First-principles data

| Compound | Space group | Theory | Result |
|---|---|---|---|
| Cs3At2IBr3Cl3 | Cm, monoclinic | PET-MAD-S 1.6+D3(BJ) (machine-learned potential) | unit cell volume 918.6 Å³; number of atoms in the cell 24; volume per atom 38.28 Å³ |
| NiPt | R-3m | GGA-PBE | unit cell volume (hexagonal axes) 81.41 Å³; number of atoms in the cell 6 |
| SrBiO2I | I4mm, tetragonal | r²SCAN+rVV10 | unit cell volume (Z = 2) 225.3 Å³ |
| Sr3MgO4 | Pm-3m | PET-OMAD-S+D3(BJ) (machine-learned potential) | unit cell volume (8 atoms) 119.8 Å³ |
| TaSnS2Te2 | P-6m2 | PBE+D3(BJ) | unit cell volume 139.6 Å³; number of formula units Z 1 |
| Sc4ZrC2N3 | R-3m | r²SCAN | unit cell volume (hexagonal axes, Z = 3) 360.6 Å³ |
| BaB2O4 | Imma, orthorhombic | r²SCAN | unit cell volume (Z = 4) 328.4 Å³ |
| Ga2ScB3N6 | P3m1, trigonal | PET-MAD-S 1.6 (machine-learned potential) | unit cell volume 108.7 Å³; number of formula units Z 1 |
| NiW | Pm-3m, cubic | PET-OMat-S (machine-learned potential) | unit cell volume (2 atoms) 26.97 Å³ |
| Y2Ni3InGe4 | P-4m2, tetragonal | HSE | unit cell volume 170.6 Å³; number of atoms in the cell 10 |
| L12 Fe3Ga | - | PET-OMat-S (machine-learned potential) | unit cell volume 48.83 Å³; number of formula units Z 1; volume per atom 12.21 Å³ |
| Mg3Ag2Al | Fd-3m, cubic | r²SCAN | unit cell volume (Z = 16) 1821 Å³; volume per atom 18.97 Å³ |
| TiTa2Mo | P4/mmm | PET-MAD-S 1.6 (machine-learned potential) | unit cell volume 69.35 Å³; number of atoms in the cell 4 |
| ScZn3InO6 | R3m, rhombohedral | SevenNet-l3i5+D3(BJ) (machine-learned potential) | unit cell volume (hexagonal axes) 418.0 Å³; number of formula units Z 3 |
| Ti6WO12 | R-3 | r²SCAN+D3(BJ) | unit cell volume (hexagonal axes, Z = 3) 581.7 Å³ |
| InGaTe3 | Cmc21, orthorhombic | r²SCAN+D3(BJ) | unit cell volume (Z = 4) 644.4 Å³ |
| YCuO3 | Pnma, orthorhombic | SCAN | unit cell volume 224.0 Å³; number of atoms in the cell 20 |
| NbRuRhCu | Pmmm, orthorhombic | optB88-vdW | unit cell volume 57.58 Å³; number of atoms in the cell 4; volume per atom 14.40 Å³ |
| C8H6ClN2S2 | P21 | r²SCAN+rVV10 | unit cell volume (76 atoms) 880.1 Å³; volume per atom 11.58 Å³ |
| CaLaAg4 | Imm2 | r²SCAN | unit cell volume (12 atoms) 285.2 Å³; volume per atom 23.77 Å³ |
| Cs2WO4 | I-42m, tetragonal | r²SCAN | unit cell volume 461.8 Å³; number of formula units Z 2 |
| BaV2O5(SeO3) | Pnma, orthorhombic | vdW-DF3-opt2 | unit cell volume 668.6 Å³; number of atoms in the cell 48; volume per atom 13.93 Å³ |
| MgMnS2 | P-6m2, hexagonal | r²SCAN+rVV10 | unit cell volume (Z = 2) 138.5 Å³ |
| Ti2MoC | C2/m | rev-vdW-DF2 | unit cell volume 105.2 Å³; number of atoms in the cell 8 |
| ZrAu4 | I4/m, tetragonal | rev-vdW-DF2 | unit cell volume (10 atoms) 180.5 Å³ |
| ordered NaCaAs0.5P0.5 | P-4m2, tetragonal | r²SCAN+D3(BJ) | unit cell volume 156.4 Å³; number of atoms in the cell 6; volume per atom 26.07 Å³ |
| Ga4P2AsSb | P3m1, trigonal | GGA-PBEsol | unit cell volume 181.9 Å³; number of formula units Z 1 |
| K5Th2F13 | Amm2, orthorhombic | r²SCAN | unit cell volume 652.0 Å³; number of atoms in the cell 40 |
| ordered LaGa0.5In0.5O3 | R-3, rhombohedral | MACE-MPA-0 (machine-learned potential) | unit cell volume (hexagonal axes, 30 atoms) 397.3 Å³ |
| Ba2Ge2BN | Imm2, orthorhombic | r²SCAN+rVV10 | unit cell volume (48 atoms) 1190 Å³; volume per atom 24.80 Å³ |
| In3Sb | Pmm2, orthorhombic | MACE-MPA-0 (machine-learned potential) | unit cell volume 111.0 Å³; number of atoms in the cell 4 |
| Li2TeS3 | P21/c | r²SCAN+rVV10 | unit cell volume 481.9 Å³; number of formula units Z 4; volume per atom 20.08 Å³ |